First-principles data

W2SiGe (P2/m) was studied in HSE, where its cell volume equals 59.38 Å³, its number of formula units Z equals 1 and its volume per atom equals 14.84 Å³.
Within HSEsol, AsClF2 (Ama2) is found to have a unit cell volume (Z = 4) of 406.6 Å³.
Mg5Pb (R3) was studied in r²SCAN, where its cell volume V (hexagonal axes) equals 1300 Å³ and its number of formula units Z equals 9.
K3Pb2PaTe6 (C2/m) was studied in r2SCAN+rVV10, where its volume of the unit cell equals 884.6 Å³, its number of formula units Z equals 2 and its volume per atom equals 36.86 Å³.